First-principles data

## MgCdPd3Si (R3m)
WC results
remark: doubtful: the cell and its end members may not have kept one structure
formation energy referenced to the R-3m phases of Mg2Pd3Si and Cd2Pd3Si: -14.31 meV per atom